Computed values

GGA-PBEsol gives ZnAl2SnAs4 [I-42m] a lowest optical phonon at the zone centre (negative if imaginary) of 74.29 cm⁻¹.

GGA-PBEsol predicts that Sn5C4Ge [Cm] has a lowest optical phonon at the zone centre (negative if imaginary) of 47.57 cm⁻¹.

SG4 gives AlP [P42/mnm] (under biaxial strain of +3% in the (100) plane) a lowest optical phonon at the zone centre (negative if imaginary) of 56.00 cm⁻¹.

MACE-MPA-0 (machine-learned potential) gives Sc2O2S [P-3m1] a lowest optical phonon at the zone centre (negative if imaginary) of 163.1 cm⁻¹.

GGA-PBEsol predicts that KNa4CuO2Se [P4/mmm] (+1.5% uniaxial strain along [001]) has a lowest optical phonon at the zone centre (negative if imaginary) of 70.15 cm⁻¹, a mean electronic relative permittivity of 3.648 and a long-wavelength refractive index (mean over directions) of 1.910.

r²SCAN gives AlScIn2N4 [R-3m] a lowest optical phonon at the zone centre (negative if imaginary) of 95.40 cm⁻¹, a mean lattice thermal conductivity at 300 K of 6.430 W/(m K), a lattice thermal conductivity across the c axis at 300 K of 6.878 W/(m K), a lattice thermal conductivity along the c axis at 300 K of 5.535 W/(m K) and a mean lattice thermal conductivity at 300 K with a single isotope of each element of 6.434 W/(m K).

PBEsol+D3(BJ) gives GaPSiSe [P3m1] a lowest optical phonon at the zone centre (negative if imaginary) of 74.86 cm⁻¹.

MEAM (force field) gives CoPt8 [I4/mmm] (under biaxial strain of -0.75% in the (001) plane) a lowest optical phonon at the zone centre (negative if imaginary) of 100.3 cm⁻¹.